Simulation summary

CaRe3(OH)3S4·3H2O (P-3, no. 147)
functional: r2SCAN+rVV10
monolayer ionization potential: 4.77 eV
monolayer electron affinity χ: 1.86 eV
vertical distance between the top and bottom atoms of a layer: 9.26 Å
monolayer strain on release from the crystal: 2.8 %
interlayer distance in the bulk crystal: 9.29 Å
shortest interatomic distance between layers: 1.72 Å

DyRbS2 (R-3m, no. 166), Dy self-interstitial
functional: r2SCAN+rVV10 with HSE06 band edges
remark: 4f levels left out
transition level ε(3+/2+) measured from the VBM: 2.26 eV
transition level ε(3+/2+) measured down from the CBM: 0.94 eV
transition level ε(2+/+) measured from the VBM: 2.75 eV
transition level ε(2+/+) measured down from the CBM: 0.44 eV
transition level ε(+/0) measured from the VBM: 2.77 eV
transition level ε(+/0) measured down from the CBM: 0.43 eV

ZnRhBa2 (P6_3/mmc, no. 194)
functional: r2SCAN+rVV10
Ba 5p orbital occupancy per atom: 6.0
centre of gravity of the occupied Ba 5p states with respect to the Fermi energy: -14.16 eV
Rh 4d orbital occupancy per atom: 9.0
centre of gravity of the occupied Rh 4d states with respect to the Fermi energy: -1.95 eV
Zn 3d orbital occupancy per atom: 10
centre of gravity of the occupied Zn 3d states with respect to the Fermi energy: -7.29 eV

K4P2Se6·4H2O (Cmce, no. 64)
functional: r2SCAN
K/μ: 2.51
longitudinal sound velocity: 3.27 km/s
transverse sound velocity: 1.67 km/s
mean sound speed: 1.87 km/s
θD: 210 K
minimum phonon thermal conductivity: 0.52 W/mK

Ga8Ni3Sr3 (Immm, no. 71)
functional: r2SCAN
real dielectric function ε1(633 nm): -3.1
imaginary permittivity ε″ at 633 nm: 21

SnF3 (R-3, no. 148)
functional: HSE06
theoretical Eg (direct): 5.94 eV
theoretical electronic band gap Eg with SOC included: 5.42 eV

Ba3O2At2 (C2/m, no. 12)
functional: r2SCAN+rVV10
average electron effective mass: 0.67 mₑ

RhInCa2O6 (P2_1/c, no. 14), (10-1) surface plane, O-terminated, with O, O and Ca2InRh beneath, from the bulk band edges
functional: HSE06
E_vac − E_CBM: 5.10 eV

Sn2Cd2AsP3 (C2, no. 5)
functional: ensemble Monte Carlo (on r2SCAN's valleys corrected by HSE06)
average electron transit velocity for the first 50 nm traveled in a 100 kV/cm field: 5.54 10⁷ cm/s
electron drift velocity at 100 kV/cm: 0.65 10⁷ cm/s

Mo2CaO4 (Fd-3m, no. 227)
functional: r2SCAN+U+rVV10
rigidity modulus: 22 GPa
modulus of elasticity in tension: 63 GPa

Ga4Ni4Eu3 (I-43m, no. 217)
functional: r2SCAN
ratio of absorption cross-section to particle volume for a small sphere suspended in water at wavelengths of 400 to 700 nm: 20 μm²/μm³
ratio of absorption cross-section to particle volume for a small sphere suspended in water at wavelengths of 700 to 1350 nm: 8.1 μm²/μm³

Al2CoFe (P4/mmm, no. 123), Ir dopant on a Co site, 1 of 8 replaced
functional: r2SCAN
remark: doubtful
average DOS within approximately ±0.4 eV of the Fermi level: 0.511 states/eV per atom
DOS spin polarization near EF: -55.57 %
total magnetic moment per cell: 5.529 μ_B
maximum local spin moment: 1.389 μ_B

ZnCdTeSe (Cc, no. 9)
functional: r2SCAN+rVV10 and r2SCAN
remark: signs depend on the cell's orientation
piezoelectric coefficient e11: 0.02 C/m2
piezoelectric coefficient e12: 0.02 C/m2
piezoelectric coefficient e13: 0.02 C/m2
piezoelectric coefficient e15: -0.09 C/m2
piezoelectric coefficient e24: 0.10 C/m2
piezoelectric coefficient e26: 0.01 C/m2

Al2In2N3P (Cm, no. 8)
functional: PBEsol
theoretical energy gap: 0.00 eV

Sn4Sr (Cmcm, no. 63)
functional: r2SCAN
44 component of the elastic stiffness tensor in Voigt notation: 12.0 GPa
55 component of the elastic stiffness tensor in Voigt notation: 20.7 GPa
66 component of the elastic stiffness tensor in Voigt notation: 22.3 GPa

GaNi4Mn3 (I4/mmm, no. 139)
functional: r2SCAN
interband part of Im ε(ω) at a photon energy of 0.5 eV: 34
interband part of Im ε(ω) at a photon energy of 0.75 eV: 17
interband part of Im ε(ω) at a photon energy of 1 eV: 13
interband part of Im ε(ω) at a photon energy of 1.25 eV: 11
interband part of Im ε(ω) at a photon energy of 1.5 eV: 13
interband part of Im ε(ω) at a photon energy of 2 eV: 14

Ba2PdF6(100)/FeGa3(001) heterostructure
functional: r2SCAN+rVV10 with HSE06 band edges
Ev(Ba2PdF6) - Ev(FeGa3): -2.42 eV
Ec(Ba2PdF6) - Ec(FeGa3): 0.69 eV

RuSrTeO6 (P312, no. 149)
functional: N12
volume: 14.0 A^3/atom

InZn4Ni5 (P4/mmm, no. 123)
functional: r2SCAN
bare intraband plasma frequency ħω_p: 5.44 eV
lowest unscreened intraband plasma energy over electric-field directions: 5.10 eV
position of the lowest plasmon resonance: 13.48 eV
localized surface plasmon resonance quality factor −ε1/ε2 at 633 nm: 0.49
solar absorptivity of the opaque material: 39 %
luminous transmittance of a 10 nm thick film: 40 %

VW4Se10 (R3m)
functional: r2SCAN+rVV10
saturation magnetisation μ_0M_s: 0.037 T
spin polarization at EF: -48 %

C16H14Cl2Mo2N6O5 (P-1)
functional: r2SCAN+rVV10
formation energy per atom: -0.37 eV per atom

F-43m AlP(111)A on R-3m RbLaO2(0001), fit 3
functional: r2SCAN+rVV10
separation work: 0.280 J/m2
shortest interatomic distance across the interface: 3.59 Å
interface dipole (ID): 1.50 eV

Al5P2As3 (C2, no. 5), (100) surface plane, film thickness 8.8 Å
functional: r2SCAN
E_vac − E_VBM: 5.11 eV

4H-SiC(0001)/NbPtSi interface
functional: r2SCAN
specific interface energy γi: 1.95 J/m2

AlTiZrSc (P4/nmm, no. 129), (100) surface plane, film thickness 10.4 Å
functional: HSE06
average DOS within approximately ±0.2 eV of the Fermi level: 0.816 states/eV per atom

TiHf2P2 (P4/mbm, no. 127)
functional: r2SCAN
Hf 5d orbital occupancy per atom: 3.3
centre of gravity of the occupied Hf 5d states with respect to the Fermi energy: -3.23 eV
Ti 3d orbital occupancy per atom: 3.0
centre of gravity of the occupied Ti 3d states with respect to the Fermi energy: -1.84 eV
P 3p orbital occupancy per atom: 3.7
centre of gravity of the occupied P 3p states with respect to the Fermi energy: -4.90 eV

Rh3Y2Sb (P6_3/mmc, no. 194)
functional: r2SCAN
real dielectric function ε1(633 nm): 2.8
imaginary permittivity ε″ at 633 nm: 27

In3La8 (C2/m, no. 12)
functional: r2SCAN
rigidity modulus: 19.7 GPa
modulus of elasticity in tension: 49.9 GPa
lateral contraction ratio ν: 0.26
density ρ: 6.75 g/cm³
bulk modulus of elasticity: 34.1 GPa
Ranganathan–Ostoja-Starzewski anisotropy index: 0.87

SnGa3Pt2Sr2 (Cm, no. 8)
functional: r2SCAN
L*: 76
CIELAB a* (+ red, − green): 4
color parameter b*: 7
C*ab: 8

AlAgS2 (P3m1, no. 156), (10-10)-plane biaxial strain: +1%
functional: B1WC
theoretical energy gap: 2.67 eV
observed: unstrained AlAgS2 (chalcopyrite, I-42d): band gap 3.13 eV

LiNbO3-type ZnGeO3
functional: r2SCAN with spin–orbit coupling
band gap Eg including spin-orbit coupling (r2SCAN): 2.44 eV

ZnCuAgSiTe4 (I-4, no. 82), temperature: 300
functional: r2SCAN
c-axis lattice thermal conductivity at room temperature from the Boltzmann transport equation with r2SCAN: 2.91 W/mK